First-principles data

CsNpVCl6 [P312] by r2SCAN+U → energy above the convex hull 68 meV atom⁻¹, ρ_calc 3.32 g/cm³
AgSbTe [C2/m] by r2SCAN+rVV10 → electric field gradient V_zz at Te -25.2 ×10²¹ V/m², Te-site field-gradient asymmetry parameter 0.33
Mo3LiCsO10 [Pnma] by r2SCAN → energy above the convex hull 1 meV atom⁻¹, cohesive energy of the solid 5.38 eV per atom, ρ_calc 4.21 g/cm³
GaAl2As3 [Cc], C on As's site, site 4a at 0.37 0.25 0.63, in the growth that favours it most by r2SCAN with HSE06 band edges → ΔH_f (E_F = E_VBM + E_g/2) 1.05 eV
W4B3 [C2/m] by r2SCAN → interband imaginary permittivity ε″ at 0.5 eV 80, interband imaginary permittivity ε″ at 0.75 eV 50, interband imaginary permittivity ε″ at 1 eV 44, interband imaginary permittivity ε″ at 1.25 eV 32, interband imaginary permittivity ε″ at 1.5 eV 24, interband imaginary permittivity ε″ at 2 eV 16
PbFI, sheet, +2% uniaxial strain in its plane, at right angles to a shortest lattice vector, other dimensions held by rMS-RPBEl → conduction band minimum below the vacuum level 3.9 eV
InSiTe3 [P-31m], Br at the Te position, under the most favorable growth conditions for the defect by r2SCAN+rVV10 with HSE06 band edges (remark: further charges may be stable) → ΔH_f (E_F = E_VBM + E_g/2) 0.23 eV
SiO2-doped TiO2 glass (11 mol% SiO2) by r2SCAN+rVV10 (remark: a learned potential made the glass) → average Born effective charge of O -2.52 e, average Born effective charge of Si 4.09 e, average Born effective charge of Ti 5.16 e
Pm-3m LaCd(110) on F-43m CdTe(110) by r2SCAN+rVV10 with HSE06 band edges (remark: this method failed a lab check: a barrier's change between two metals on one substrate) → electron Schottky barrier 0.0919 eV, hole Schottky barrier 1.20 eV
WSeCl4 [P-1] by r2SCAN+D3(BJ)-ATM → E_form -1.0 eV per atom
CoGd2Si2 [C2/m] by r2SCAN → modulus of rigidity 61 GPa, elastic modulus (E) 149 GPa
Au2InSn2 [P21/m] by r2SCAN → DOS at E_F with SOC 0.40 per eV per atom
Zr3Sn [I4/mmm] by HSE06 → computed band gap E_g 0.0 eV; vs experimental value: Zr3Sn (A15, Pm-3n): band gap = 0 eV (a metal, no gap)
Ca3Mg2In3 [Immm], (010) surface, 12.3 Å film by PET-OMat-S (machine-learned potential) → surface energy σ 0.6 J m-2
RhZrGe(101) surface [Pnma], outermost layer Ge, subsurface Zr by r2SCAN → WF 3.7 eV
AlCd2AsS2 [R3m] by HSE06 → Heyd–Scuseria–Ernzerhof (HSE06) bulk modulus B 64 GPa, shear modulus (HSE06) 25 GPa, E (HSE06) 67 GPa